Simulation summary

Within r2SCAN meta-GGA, tetragonal Rh2IrPt9 in P4/mmm is found to have a plasma energy ħω_p of 6.80 eV, an rms band velocity at the Fermi level of 4.00 ×10⁵ m/s, a figure of merit ρ0λ of 4.86 ×10⁻¹⁶ Ω m², an ωp,min of 6.67 eV, a ħω_p (max) of 6.86 eV and an electrical resistivity times electron mean free path (ρ·λ) for transport along the best axis of 4.71 ×10⁻¹⁶ Ω m².
tetragonal Ca2Au7In in P-4m2 was studied in r2SCAN meta-GGA, where its plasma energy ħω_p equals 4.75 eV, its rms band velocity at the Fermi level equals 8.04 ×10⁵ m/s, its figure of merit ρ0λ equals 18.5 ×10⁻¹⁶ Ω m², its ωp,min equals 4.66 eV, its ħω_p (max) equals 4.93 eV and its electrical resistivity times electron mean free path (ρ·λ) for transport along the best axis equals 16.4 ×10⁻¹⁶ Ω m².
Co5RhGa6 in Cmmm was studied in r2SCAN meta-GGA, where its plasma energy ħω_p equals 4.25 eV, its rms band velocity at the Fermi level equals 5.43 ×10⁵ m/s, its figure of merit ρ0λ equals 15.8 ×10⁻¹⁶ Ω m², its ωp,min equals 3.28 eV, its ħω_p (max) equals 4.84 eV and its electrical resistivity times electron mean free path (ρ·λ) for transport along the best axis equals 11.7 ×10⁻¹⁶ Ω m².
Within r2SCAN meta-GGA, tetragonal La2Pt4CuSn3 in P-4m2 is found to have a plasma energy ħω_p of 4.01 eV, an rms band velocity at the Fermi level of 5.35 ×10⁵ m/s, a figure of merit ρ0λ of 17.6 ×10⁻¹⁶ Ω m², an ωp,min of 2.53 eV, a ħω_p (max) of 4.57 eV and an electrical resistivity times electron mean free path (ρ·λ) for transport along the best axis of 13.6 ×10⁻¹⁶ Ω m².
Within r2SCAN meta-GGA, monoclinic Ba2Sr2Ga3 in C2/m is found to have a plasma energy ħω_p of 2.84 eV, an rms band velocity at the Fermi level of 4.38 ×10⁵ m/s, a figure of merit ρ0λ of 28.9 ×10⁻¹⁶ Ω m², an ωp,min of 1.55 eV, a ħω_p (max) of 4.08 eV and an electrical resistivity times electron mean free path (ρ·λ) for transport along the best axis of 14.7 ×10⁻¹⁶ Ω m².
orthorhombic LaPdAl2 in Cmcm was studied in r2SCAN meta-GGA, where its plasma energy ħω_p equals 3.75 eV, its rms band velocity at the Fermi level equals 4.95 ×10⁵ m/s, its figure of merit ρ0λ equals 18.9 ×10⁻¹⁶ Ω m², its ωp,min equals 3.24 eV, its ħω_p (max) equals 4.36 eV and its electrical resistivity times electron mean free path (ρ·λ) for transport along the best axis equals 14.3 ×10⁻¹⁶ Ω m².
monoclinic MgRuAl11 in C2/m was studied in r2SCAN meta-GGA, where its plasma energy ħω_p equals 5.27 eV, its rms band velocity at the Fermi level equals 6.42 ×10⁵ m/s, its figure of merit ρ0λ equals 12.6 ×10⁻¹⁶ Ω m², its ωp,min equals 4.47 eV, its ħω_p (max) equals 5.66 eV and its electrical resistivity times electron mean free path (ρ·λ) for transport along the best axis equals 10.9 ×10⁻¹⁶ Ω m².
Within r2SCAN meta-GGA, HfZr5Ga3 in P63/mcm is found to have a plasma energy ħω_p of 3.83 eV, an rms band velocity at the Fermi level of 3.52 ×10⁵ m/s, a figure of merit ρ0λ of 12.8 ×10⁻¹⁶ Ω m², an ωp,min of 2.91 eV, a ħω_p (max) of 5.20 eV and an electrical resistivity times electron mean free path (ρ·λ) for transport along the best axis of 7.31 ×10⁻¹⁶ Ω m².
Mg16MoAl12 in R3m was studied in r2SCAN meta-GGA, where its plasma energy ħω_p equals 2.52 eV, its rms band velocity at the Fermi level equals 3.68 ×10⁵ m/s, its figure of merit ρ0λ equals 32.2 ×10⁻¹⁶ Ω m², its ωp,min equals 2.47 eV, its ħω_p (max) equals 2.62 eV and its electrical resistivity times electron mean free path (ρ·λ) for transport along the best axis equals 28.9 ×10⁻¹⁶ Ω m².
monoclinic PtAg2Au in C2/m was studied in r2SCAN meta-GGA, where its plasma energy ħω_p equals 6.74 eV, its rms band velocity at the Fermi level equals 9.23 ×10⁵ m/s, its figure of merit ρ0λ equals 10.4 ×10⁻¹⁶ Ω m², its ωp,min equals 6.50 eV, its ħω_p (max) equals 7.12 eV and its electrical resistivity times electron mean free path (ρ·λ) for transport along the best axis equals 8.39 ×10⁻¹⁶ Ω m².
Within r2SCAN meta-GGA, monoclinic Y2PdSn2 in C2/m is found to have a plasma energy ħω_p of 2.59 eV, an rms band velocity at the Fermi level of 3.32 ×10⁵ m/s, a figure of merit ρ0λ of 27.7 ×10⁻¹⁶ Ω m², an ωp,min of 2.23 eV, a ħω_p (max) of 2.83 eV and an electrical resistivity times electron mean free path (ρ·λ) for transport along the best axis of 22.4 ×10⁻¹⁶ Ω m².
tetragonal ScMg4Ag5 in P4/mmm was studied in r2SCAN meta-GGA, where its plasma energy ħω_p equals 6.12 eV, its rms band velocity at the Fermi level equals 8.51 ×10⁵ m/s, its figure of merit ρ0λ equals 11.8 ×10⁻¹⁶ Ω m², its ωp,min equals 5.46 eV, its ħω_p (max) equals 6.43 eV and its electrical resistivity times electron mean free path (ρ·λ) for transport along the best axis equals 10.4 ×10⁻¹⁶ Ω m².
Within r2SCAN meta-GGA, tetragonal La2Ir3PdGe4 in P-4m2 is found to have a plasma energy ħω_p of 3.81 eV, an rms band velocity at the Fermi level of 4.09 ×10⁵ m/s, a figure of merit ρ0λ of 14.8 ×10⁻¹⁶ Ω m², an ωp,min of 1.80 eV, a ħω_p (max) of 4.50 eV and an electrical resistivity times electron mean free path (ρ·λ) for transport along the best axis of 10.9 ×10⁻¹⁶ Ω m².
cubic BaSrMgGa in F-43m was studied in r2SCAN meta-GGA, where its plasma energy ħω_p equals 3.86 eV, its rms band velocity at the Fermi level equals 4.46 ×10⁵ m/s and its figure of merit ρ0λ equals 16.8 ×10⁻¹⁶ Ω m².
Within r2SCAN meta-GGA, orthorhombic Mg14AlSb in Amm2 is found to have a plasma energy ħω_p of 4.87 eV, an rms band velocity at the Fermi level of 7.68 ×10⁵ m/s, a figure of merit ρ0λ of 16.7 ×10⁻¹⁶ Ω m², an ωp,min of 4.64 eV, a ħω_p (max) of 5.17 eV and an electrical resistivity times electron mean free path (ρ·λ) for transport along the best axis of 15.1 ×10⁻¹⁶ Ω m².
orthorhombic Sr6AgAu5 in Cmmm was studied in r2SCAN meta-GGA, where its plasma energy ħω_p equals 5.32 eV, its rms band velocity at the Fermi level equals 6.59 ×10⁵ m/s, its figure of merit ρ0λ equals 12.2 ×10⁻¹⁶ Ω m², its ωp,min equals 5.23 eV, its ħω_p (max) equals 5.45 eV and its electrical resistivity times electron mean free path (ρ·λ) for transport along the best axis equals 11.8 ×10⁻¹⁶ Ω m².
Within r2SCAN meta-GGA, tetragonal Cu5Au4 in I4/mmm is found to have a plasma energy ħω_p of 7.13 eV, an rms band velocity at the Fermi level of 9.80 ×10⁵ m/s, a figure of merit ρ0λ of 10.1 ×10⁻¹⁶ Ω m², an ωp,min of 6.97 eV, a ħω_p (max) of 7.44 eV and an electrical resistivity times electron mean free path (ρ·λ) for transport along the best axis of 9.28 ×10⁻¹⁶ Ω m².
Within r2SCAN meta-GGA, tetragonal NiPd2Zn in I4/mmm is found to have a plasma energy ħω_p of 5.47 eV, an rms band velocity at the Fermi level of 3.96 ×10⁵ m/s, a figure of merit ρ0λ of 10.3 ×10⁻¹⁶ Ω m², an ωp,min of 5.16 eV, a ħω_p (max) of 6.04 eV and an electrical resistivity times electron mean free path (ρ·λ) for transport along the best axis of 10.2 ×10⁻¹⁶ Ω m².
Ti2MnPt2CuGa2 in P-4m2 was studied in r2SCAN meta-GGA, where its plasma energy ħω_p equals 2.17 eV, its rms band velocity at the Fermi level equals 2.36 ×10⁵ m/s, its figure of merit ρ0λ equals 27.2 ×10⁻¹⁶ Ω m², its ωp,min equals 1.87 eV, its ħω_p (max) equals 2.30 eV and its electrical resistivity times electron mean free path (ρ·λ) for transport along the best axis equals 25.3 ×10⁻¹⁶ Ω m².
Within r2SCAN meta-GGA, tetragonal LaMgIn3 in I-4m2 is found to have a plasma energy ħω_p of 3.84 eV, an rms band velocity at the Fermi level of 4.91 ×10⁵ m/s, a figure of merit ρ0λ of 18.1 ×10⁻¹⁶ Ω m², an ωp,min of 3.46 eV, a ħω_p (max) of 4.50 eV and an electrical resistivity times electron mean free path (ρ·λ) for transport along the best axis of 12.5 ×10⁻¹⁶ Ω m².
tetragonal Ti2CoB2 in P4/mbm was studied in r2SCAN meta-GGA, where its plasma energy ħω_p equals 2.98 eV, its rms band velocity at the Fermi level equals 3.03 ×10⁵ m/s, its figure of merit ρ0λ equals 17.7 ×10⁻¹⁶ Ω m², its ωp,min equals 2.97 eV, its ħω_p (max) equals 3.02 eV and its electrical resistivity times electron mean free path (ρ·λ) for transport along the best axis equals 16.7 ×10⁻¹⁶ Ω m².
monoclinic Sc4Ni2InGe4 in C2/m was studied in r2SCAN meta-GGA, where its plasma energy ħω_p equals 1.96 eV, its rms band velocity at the Fermi level equals 3.13 ×10⁵ m/s, its figure of merit ρ0λ equals 43.5 ×10⁻¹⁶ Ω m², its ωp,min equals 1.24 eV, its ħω_p (max) equals 2.62 eV and its electrical resistivity times electron mean free path (ρ·λ) for transport along the best axis equals 26.3 ×10⁻¹⁶ Ω m².
hexagonal ScMgZn2 in P63/mmc was studied in r2SCAN meta-GGA, where its plasma energy ħω_p equals 3.62 eV, its rms band velocity at the Fermi level equals 5.19 ×10⁵ m/s, its figure of merit ρ0λ equals 21.1 ×10⁻¹⁶ Ω m², its ωp,min equals 2.99 eV, its ħω_p (max) equals 4.64 eV and its electrical resistivity times electron mean free path (ρ·λ) for transport along the best axis equals 14.1 ×10⁻¹⁶ Ω m².
MgRuGe in Pnma was studied in r2SCAN meta-GGA, where its plasma energy ħω_p equals 2.79 eV, its rms band velocity at the Fermi level equals 3.51 ×10⁵ m/s, its figure of merit ρ0λ equals 23.6 ×10⁻¹⁶ Ω m², its ωp,min equals 2.59 eV, its ħω_p (max) equals 2.94 eV and its electrical resistivity times electron mean free path (ρ·λ) for transport along the best axis equals 20.0 ×10⁻¹⁶ Ω m².